DFT results

When HfCoPdSn (No. 216) is calculated with r2SCAN+rVV10, the cell volume (16 atoms) is 263.0 Å³.